When the Va_Ho defect in monoclinic Ho2Si4CN6 [#14] (4e site (0.17, 0.07, 0.91)) is calculated with r2SCAN with HSE06 band edges, the non-4f unpaired-electron count for net charge -2 is 1 and the non-4f unpaired-electron count for net charge -3 is 0.00.